DFT results

compound, space group, functional, result
monoclinic Mg₆TeS₅, Cm, PET-OMat-S+D3(BJ) (machine-learned potential), unit-cell volume (24 atoms) 583.8 Å³
monoclinic Sn₄Ge₂S₃Te₃, P2/m, DFT (r2SCAN), unit cell volume 328.1 Å³; number of formula units Z 1; volume per atom 27.34 Å³
trigonal HgCdTe₂, P3m1, DFT (PBE), conventional cell volume 586.2 Å³; number of formula units Z 4
orthorhombic Pb₃Ge₂Se₂Te₃, Imm2, DFT (PBEsol), cell volume 574.2 Å³; number of atoms in the cell 20
monoclinic ReOs₂O₆, P2₁/c, DFT (r2SCAN), unit cell volume (18 atoms) 195.3 Å³; volume per atom 10.85 Å³
Ta5Rh, P4/mmm, DFT (r2SCAN), unit cell volume 103.5 Å³; number of atoms in the cell 6; volume per atom 17.25 Å³
orthorhombic MoPaCsO₆, Imma, DFT (r2SCAN), unit cell volume 638.6 Å³; number of formula units Z 4
hexagonal molybdenum diselenide (MoSe₂), P-6m2, r2SCAN+D3(BJ), unit cell volume 189.6 Å³; number of atoms in the cell 9
orthorhombic MoNi₂S₅, Pmn2₁, r2SCAN+rVV10, cell volume V 1286 Å³; number of atoms in the cell 80
trigonal Cd₆SeSTe₄, P3, DFT (r2SCAN), conventional cell volume 388.5 Å³; number of atoms in the cell 12
Zn8(ClO4)(NO3)15, R3, r2SCAN+rVV10, volume of the unit cell (hexagonal axes) 2573 Å³; number of atoms in the cell 219
monoclinic SnZn₂GeO₆, C2/m, PET-MAD-S 1.6 (machine-learned potential), volume of the conventional unit cell 226.6 Å³; number of atoms in the cell 20
rhombohedral Bi₄Po₃, R-3m, optB86b-vdW, "conventional cell volume (hexagonal axes, Z = 3) 756.6 Å³"
tetragonal Rh₂Ru₄TiTa, P4/mmm, DFT (r2SCAN), cell volume 113.8 Å³; number of formula units Z 1; volume per atom 14.23 Å³
AlW7, P2/m, EAM (force field), unit-cell volume 129.4 Å³; number of atoms in the cell 8
cubic AlNiCuMg, F-43m, DFT (r2SCAN), conventional cell volume 210.4 Å³; number of atoms in the cell 16